{"compound": "(110) Mn₃Fe surface", "space_group": "Pmmm", "method": "r2SCAN", "remark": "on (110), next to Fe and Mn", "r2SCAN E_act for CO_ads dissociation [eV]": 1.00, "r2SCAN transition-state energy for CO dissociation [eV]": -0.59, "energy of dissociatively adsorbed CO with adjacent fragments, using the r²SCAN functional [eV]": -1.86}